{"formula": "CuSn2", "sg": "Fm-3m", "case": "on the lattice of PdSn2", "xc": "GGA-PBEsol", "electron-phonon resistivity at 300 K [μΩ cm]": 7.8}
{"formula": "Ba2NiAgAs2", "sg": "P-6m2", "xc": "r²SCAN", "remark": "doubtful", "electron-phonon resistivity at 300 K [μΩ cm]": 39.4}
{"formula": "Nb5TaC3N3", "sg": "P3m1", "xc": "r²SCAN", "electron-phonon resistivity at 300 K [μΩ cm]": 30.6}
{"formula": "praseodymium zinc silicide (Pr4Zn3Si5)", "sg": "No. 187", "xc": "r²SCAN", "electron-phonon resistivity at 300 K [μΩ cm]": 40.9}
{"formula": "La3Al4Ge2", "sg": "P-62m", "xc": "r²SCAN", "remark": "doubtful", "electron-phonon resistivity at 300 K [μΩ cm]": 55.2}
{"formula": "platinum silicide (PtSi2)", "sg": "No. 58", "xc": "r²SCAN", "electron-phonon resistivity at 300 K [μΩ cm]": 27.0}
{"formula": "Zr4InSnN2", "sg": "P-6m2", "xc": "r²SCAN", "electron-phonon resistivity at 300 K [μΩ cm]": 30.6}
{"formula": "Nb7Ru intermetallic", "sg": "No. 139", "xc": "r²SCAN", "electron-phonon resistivity at 300 K [μΩ cm]": 12.0}
{"formula": "V3C2Si", "sg": "No. 194", "xc": "GGA-PBEsol", "electron-phonon resistivity at 300 K [μΩ cm]": 38.3}
{"formula": "Hf2InS", "sg": "R3m", "case": "on the lattice of Ti2InS", "xc": "GGA-PBEsol", "electron-phonon resistivity at 300 K [μΩ cm]": 26.6}
{"formula": "GdRu2Si2", "sg": "I4/mmm", "xc": "GGA-PBEsol", "electron-phonon resistivity at 300 K [μΩ cm]": 16.0}
{"formula": "B2 RuZr", "xc": "r²SCAN", "electron-phonon resistivity at 300 K [μΩ cm]": 6.1}
{"formula": "platinum thallium silicide (Pt5TlSi)", "sg": "No. 123", "xc": "r²SCAN", "electron-phonon resistivity at 300 K [μΩ cm]": 18.0}
{"formula": "ErGa6 intermetallic", "sg": "No. 125", "xc": "r²SCAN", "electron-phonon resistivity at 300 K [μΩ cm]": 26.0}
{"formula": "Zr5Sb3As", "sg": "No. 193", "xc": "PBEsol + SOC", "electron-phonon resistivity at 300 K [μΩ cm]": 67.0}
{"formula": "Sr2Pd3Ag intermetallic", "sg": "No. 166", "xc": "r²SCAN", "electron-phonon resistivity at 300 K [μΩ cm]": 13.0}
{"formula": "Y2NiCu intermetallic", "sg": "No. 38", "case": "constrained to the La2NiCu lattice", "xc": "GGA-PBEsol", "electron-phonon resistivity at 300 K [μΩ cm]": 32.1}
{"formula": "MgSc3Ru2 intermetallic", "sg": "No. 123", "xc": "r²SCAN", "electron-phonon resistivity at 300 K [μΩ cm]": 12.2}
{"formula": "SrRh2P2", "sg": "I4/mmm", "xc": "r²SCAN", "electron-phonon resistivity at 300 K [μΩ cm]": 37.0}
{"formula": "Y4Sb3Te", "sg": "Pmmm", "xc": "PBEsol + SOC", "electron-phonon resistivity at 300 K [μΩ cm]": 20.0}
{"formula": "Mg4AuIn2", "sg": "I4/mmm", "xc": "PBEsol + SOC", "electron-phonon resistivity at 300 K [μΩ cm]": 8.7}
{"formula": "La2Ru2Zn3", "sg": "C2/m", "xc": "r²SCAN", "electron-phonon resistivity at 300 K [μΩ cm]": 87.0}
{"formula": "β-WB", "sg": "Cmcm", "measured": "resistivity = 86 μΩ cm (β)", "xc": "r²SCAN", "electron-phonon resistivity at 300 K [μΩ cm]": 13.0}
{"formula": "HfMo3 intermetallic", "sg": "No. 123", "xc": "GGA-PBEsol", "electron-phonon resistivity at 300 K [μΩ cm]": 6.1}
{"formula": "scandium gold gallium silicide (Sc3AuGa3Si2)", "sg": "No. 189", "xc": "GGA-PBEsol", "electron-phonon resistivity at 300 K [μΩ cm]": 70.2}
{"formula": "vanadium aluminium carbide (V2AlC)", "sg": "No. 160", "measured": "V2AlC (MAX phase): resistivity = 25 μΩ cm (300 K, residual resistivity ratio 7.1)", "xc": "r²SCAN", "electron-phonon resistivity at 300 K [μΩ cm]": 19.0}
{"formula": "palladium boride (Pd2B)", "sg": "No. 12", "case": "constrained to the Ni2B lattice", "xc": "GGA-PBEsol", "electron-phonon resistivity at 300 K [μΩ cm]": 4.4}
{"formula": "Mo6RuAl", "sg": "Pm-3", "xc": "r²SCAN", "remark": "doubtful", "electron-phonon resistivity at 300 K [μΩ cm]": 197.0}
{"formula": "lanthanum yttrium ruthenium silicide (LaYRu2Si2)", "sg": "No. 99", "xc": "r²SCAN", "electron-phonon resistivity at 300 K [μΩ cm]": 79.2}
{"formula": "Fe8Ni intermetallic", "sg": "No. 139", "xc": "GGA-PBEsol", "electron-phonon resistivity at 300 K [μΩ cm]": 9.6}
{"formula": "WRuCu2 intermetallic", "sg": "No. 40", "xc": "r²SCAN", "electron-phonon resistivity at 300 K [μΩ cm]": 41.0}
{"formula": "molybdenum triboride (MoB3)", "sg": "No. 166", "xc": "r²SCAN", "electron-phonon resistivity at 300 K [μΩ cm]": 19.0}